r²SCAN with spin–orbit coupling run on AlCuGeTe4 (#82), valence-band holes (remark: The undoped crystal's own electrons and holes change the coefficient by 10 μV/K or more up to 10¹⁸ per cm³ at 300 K, up to 10¹⁹ at 600 K and up to 10²⁰ at 900 K, and the second set's often at heavier doping and lower temperature too. Those values hang on the gap, and on giving electrons and holes the same relaxation time. r2SCAN usually makes a gap too narrow. HSE06 gives these bands a gap of 0.56 eV) finished: S (900 K, doping 1e+18 cm⁻³) = 27 uV/K, S (900 K, doping 1e+19 cm⁻³) = 90 uV/K, S (900 K, doping 1e+20 cm⁻³) = 229 uV/K, S (900 K, doping 1e+21 cm⁻³) = 113 uV/K
r²SCAN+rVV10 run on a-Si56N15H29 (ρ = 2.368 g/cm³) (remark: a learned potential made the glass; this method failed its lab check; its conductivities tend to be low) finished: thermal conductivity (Allen-Feldman, 300 K) = 0.644 W m-1 K-1, thermal diffusivity a (T = 300 K) = 0.336 mm²/s
DFT-r2SCAN run on AuHf4N2S (P-6m2) finished: spectral reflectance R(λ) at 450 nm = 47 %, spectral reflectance R(λ) at 550 nm = 58 %, spectral reflectance R(λ) at 633 nm = 61 %, spectral reflectance R(λ) at 650 nm = 61 %
DFT-r2SCAN run on CaGa2S2Se2 (#66) finished: rms displacement of Ca along the a axis at 298 K = 0.154 Å, root mean square displacement (RMSD) of Ca along the crystallographic b axis at 298 K = 0.156 Å, root mean square atomic displacement (Ca, ∥ c, 298 K) = 0.115 Å, rms displacement of Ga along the a axis at 298 K = 0.083 Å, root mean square displacement (RMSD) of Ga along the crystallographic b axis at 298 K = 0.115 Å, root mean square atomic displacement (Ga, ∥ c, 298 K) = 0.115 Å
DFT-r2SCAN run on Na2O4TiZn (#82) finished: density-of-states mass of conduction electrons = 0.66 mₑ, CB effective density of states at 300 K = 1.4e+19 cm⁻³, E_CB2 − E_CB1 = 1.10 eV, effective mass (holes) = 3.7 mₑ, hole density-of-states effective mass = 8.0 mₑ, N_v at 300 K = 5.7e+20 cm⁻³
DFT-HSE06 run on AlGaIn2Se4 (#8) finished: theoretical E_gap = 1.3 eV
DFT-r2SCAN run on Ce2N3Os (#71) finished: hyperbolic spectral bandwidth Δ(ħω) = 0.48 eV, avg. Im ε_inter for λ from 800 to 2500 nm = 25
r²SCAN+rVV10 run on BrCl2CsLi2 (#63) finished: V_zz(Cl) = -1.21 ×10²¹ V/m², asymmetry parameter of the electric field gradient at Cl = 0.29, magnitude of e²qQ/h at the Cl site = 2.39 MHz, highest pure quadrupole resonance frequency of chlorine = 1.21 MHz